Simulation summary

compound & symmetry & method & remark & result \\
\hline
VCo2 & Immm & MACE-MPA-0 (machine-learned potential) & - & conventional cell volume 67.39 Å³; number of formula units Z 2; volume per atom 11.23 Å³ \\
RbAuAl2Te4 & P1 & r2SCAN & - & volume of the unit cell 606.1 Å³; number of formula units Z 2 \\
SrMgF4 & P21 & PBE & - & volume of the unit cell (Z = 12) 998.6 Å³ \\
Hf3Zr2TiSn2 & Fmmm & GAM & - & cell volume 685.1 Å³; number of formula units Z 4; volume per atom 21.41 Å³ \\
Li2SiO3 & Cmc21 & r2SCAN0 & - & cell volume V (Z = 4) 229.9 Å³; volume per atom 9.580 Å³ \\
Mg4Zn2In5 & P2/m & r2SCAN & - & unit cell volume (11 atoms) 237.3 Å³; volume per atom 21.57 Å³ \\
WRuIr2 & P4/mmm & PBEsol & - & unit-cell volume (4 atoms) 56.65 Å³ \\
ordered HgSe0.4Te0.6 & I-4m2 & r2SCAN & - & unit cell volume 661.7 Å³; number of atoms in the cell 20 \\
KTlTe2 & I4/mcm & r2SCAN & - & volume of the conventional unit cell (Z = 4) 571.9 Å³ \\
B2 ScRu & - & PBE+rVV10L & - & cell volume V 32.78 Å³; number of formula units Z 1 \\
GaFe3O6 & R3 & PET-OMat-S (machine-learned potential) & - & unit-cell volume (hexagonal axes, 30 atoms) 314.1 Å³; volume per atom 10.47 Å³ \\
TiMn2 Laves phase & - & r2SCAN & - & unit cell volume (12 atoms) 170.2 Å³ \\
SiC & P3m1 & GFN1-xTB (tight binding) & - & unit cell volume (Z = 4) 91.87 Å³ \\
TaO2 & I41/a & PET-OMat-S (machine-learned potential) & - & unit cell volume 575.8 Å³; number of formula units Z 16 \\
KBrF6 & R-3 & PET-MAD-S 1.6 (machine-learned potential) & - & unit cell volume (hexagonal axes, 24 atoms) 349.2 Å³; volume per atom 14.55 Å³ \\
SrZrN2 & P4/nmm & r2SCAN & - & unit cell volume 136.2 Å³; number of atoms in the cell 8 \\
V2IrC & R-3m & LDA & - & unit cell volume (hexagonal axes, Z = 3) 132.8 Å³ \\
Sr2AgO2I & R-3m & SOGGA & - & cell volume (hexagonal axes, 18 atoms) 432.0 Å³ \\
Li2FeHfF8 & I-4 & PBE+U & - & volume of the conventional unit cell (Z = 2) 263.3 Å³ \\
Ti2CN & P4/mmm & PBEsol & - & unit cell volume (4 atoms) 38.28 Å³ \\
Al23Ge6RuO48 & Pm & r2SCAN & - & conventional cell volume 780.0 Å³; number of atoms in the cell 78 \\
Lu2CuO4 & Cmce & r2SCAN & - & cell volume V 335.2 Å³; number of atoms in the cell 28; volume per atom 11.97 Å³ \\
TaRhPt & P63/mmc & HSE12s & - & unit cell volume (6 atoms) 91.89 Å³; volume per atom 15.32 Å³ \\
WMoTe4 & Pmn21 & r2SCAN+D3(BJ) & - & volume of the unit cell 311.4 Å³; number of formula units Z 2 \\
VTa4NbC6 & P3m1 & PET-MAD-S 1.6 (machine-learned potential) & - & unit cell volume 129.4 Å³; number of formula units Z 1 \\
ZnGa3Al & P-1 & r2SCAN & - & cell volume V (Z = 2) 171.7 Å³ \\
Sr3As2 & P-3m1 & optB88-vdW & doubtful: it relaxed to a cell whose proportions differ from the given one's by over 8% & cell volume V (Z = 1) 168.7 Å³ \\
CaV2O4 & Pnma & PBEsol & - & unit-cell volume (Z = 4) 286.6 Å³ \\
Co2Ni3Pt3Al4 & Pm & PBEsol & - & cell volume (12 atoms) 151.1 Å³; volume per atom 12.59 Å³ \\
K2FeVF6 & Fm-3m & r2SCAN & - & unit cell volume 556.8 Å³; number of formula units Z 4 \\
Ta4W4CuRu & Cmmm & SOGGA11 & - & unit cell volume 332.1 Å³; number of formula units Z 2 \\
Ca2Ge & Pnma & HSE06 & - & cell volume 338.4 Å³; number of formula units Z 4 \\